{"formula": "NaO4Os", "sg": "I4_1/a, tetragonal", "xc": "DFT (r2SCAN)", "electron density of states mass [m_e]": 3.9, "effective density of conduction states at 300 K [per cm³]": 2e+20, "distance to the next conduction band of its spin [eV]": 0.30, "hole mass [m_e]": 7.7, "hole density of states mass [m_e]": 11, "effective density of valence states at 300 K [per cm³]": 8.9e+20}
{"formula": "In6Pd3Sr2", "sg": "P-62m, hexagonal", "xc": "DFT (r2SCAN)", "wavelength (dip in reflectance) [nm]": 410, "reflectance (dip in reflectance) [%]": 43}
{"formula": "InMnO3", "sg": "P6_3/mmc, hexagonal", "xc": "DFT (r2SCAN)", "energy of formation [eV/atom]": -1.97}
{"formula": "Au2BaGeSSe3", "sg": "P1, triclinic", "xc": "r²SCAN+rVV10", "calculated least direct gap [eV]": 0.80, "calculated band gap with spin-orbit coupling [eV]": 0.77}
{"formula": "LaCeTi2O6", "sg": "Pmn21", "xc": "hybrid DFT (HSE06)", "calculated least direct gap [eV]": 1.60}
{"formula": "ordered Ba0.5Sr0.5Pt2", "sg": "F-43m, cubic", "xc": "DFT (r2SCAN)", "interband ε2 (3 eV)": 8.6, "interband ε2 (5 eV)": 7.5}
{"formula": "ordered Mg0.875Cd0.0625Zn0.0625O", "sg": "P4/mmm, tetragonal", "xc": "DFT (r2SCAN)", "vibrational free energy (50 K) [meV/atom]": 69, "vibrational free energy (100 K) [meV/atom]": 69, "vibrational free energy (200 K) [meV/atom]": 64, "vibrational free energy (298 K) [meV/atom]": 51, "vibrational free energy (600 K) [meV/atom]": -22, "vibrational free energy (1000 K) [meV/atom]": -175}
{"formula": "TiCrNi14", "sg": "P4/mmm", "xc": "DFT (r2SCAN)", "mean Bader basin volume (Ti) [Å³]": 8.7, "mean Bader basin volume (Cr) [Å³]": 9.7, "mean Bader basin volume (Ni) [Å³]": 11.1}